Crystal; Symmetry; Functional; Result
calcium palladium silicide Ca₂Pd₂Si; C2/c; DFT (r2SCAN); "electrons per atom (filled shells, Pd 4d) 9.5; band centre from the Fermi level (filled shells, Pd 4d) -3.57 eV; electrons per atom (filled shells, Si 3p) 3.4; band centre from the Fermi level (filled shells, Si 3p) -3.03 eV"
rubidium plutonium oxide RbPuO₃; Pm3̄m; r²SCAN+U; "electrons per atom (filled shells, O 2p) 4.7; band centre from the valence band top (filled shells, O 2p) -2.04 eV"
RbGd(SO₄)₂·H₂O; P2₁/c; DFT (r2SCAN); "electrons per atom (filled shells, H 1s) 0.3; band centre from the valence band top (filled shells, H 1s) -6.86 eV; electrons per atom (filled shells, S 3p) 1.2; band centre from the valence band top (filled shells, S 3p) -5.94 eV; electrons per atom (filled shells, O 2p) 4.9; band centre from the valence band top (filled shells, O 2p) -2.77 eV"
Cs-K-Cd-Sn compound CsK₃Cd₂Sn₂; Pm; DFT (r2SCAN); "electrons per atom (filled shells, Cs 5p) 6.0; band centre from the valence band top (filled shells, Cs 5p) -9.91 eV; electrons per atom (filled shells, K 3p) 6.0; band centre from the valence band top (filled shells, K 3p) -15.39 eV; electrons per atom (filled shells, Cd 4d) 10; band centre from the valence band top (filled shells, Cd 4d) -8.90 eV"
Sn₅S₂I₆; C2/m; r²SCAN+rVV10; "electrons per atom (filled shells, Sn 5s) 1.9; band centre from the valence band top (filled shells, Sn 5s) -5.55 eV; electrons per atom (filled shells, Sn 5p) 1.7; electrons per atom (filled shells, S 3p) 4.6; band centre from the valence band top (filled shells, S 3p) -3.10 eV; electrons per atom (filled shells, I 5p) 5.2"
BiInF4; I41/amd; DFT (r2SCAN); "electrons per atom (filled shells, In 5p) 0.5; band centre from the valence band top (filled shells, In 5p) -4.85 eV; electrons per atom (filled shells, F 2p) 5.6; band centre from the valence band top (filled shells, F 2p) -4.77 eV"
barium iron nitride Ba₃Fe₃N₅; P1̄; DFT (r2SCAN); "electrons per atom (filled shells, Ba 5p) 5.9; band centre from the Fermi level (filled shells, Ba 5p) -13.18 eV; electrons per atom (filled shells, Fe 3d) 6.2; band centre from the Fermi level (filled shells, Fe 3d) -3.27 eV; electrons per atom (filled shells, N 2p) 4.4; band centre from the Fermi level (filled shells, N 2p) -3.41 eV"
La-Sc-Pt compound LaSc₂Pt₂; I4/mmm; DFT (r2SCAN); "electrons per atom (filled shells, Pt 5d) 8.9; band centre from the Fermi level (filled shells, Pt 5d) -3.87 eV"